DFT results

phonons alone in r2SCAN, at 300 K gives Sc3 Se2 Si1 (space group Immm, No. 71) (spin-orbit: if heavy) a r2SCAN electron-phonon resistivity at 300 K, SOC-corrected where applicable of 19.16 μΩ-cm and a r2SCAN electron mean free path at 300 K, including any spin-orbit correction of 10.5 nm.